Computed values

PET-OMAD-S (machine-learned potential) predicts that tetragonal magnesium zinc selenide MgZn₂Se₃ (space group I4̄m2) has a volume per atom of 23.6 Å3/atom. GGA-PBEsol gives L12 ZrAl3 (space group Pm-3m) an electronic mean free path ℓ at room temperature of 10.67 nm. GW (G0W0@PBE) predicts that HZO (HfZrO₄) (space group P4̄m2) (+1.6% (110) biaxial strain, out-of-plane dimension fixed) has a computed min. direct gap of 5.900 eV. GGA-PBEsol predicts that orthorhombic yttrium cobalt silicide YCoSi₂ (space group Cmcm) has a calculated density of 5.44 g/cm³ and a total DOS at the Fermi energy of 0.31 per eV per atom.